We ran PBEsol on Li₂MgCd₂Ga (Pmma, No. 51) and found that its unit cell volume (12 atoms) is 214.1 Å³ and its volume per atom is 17.84 Å³.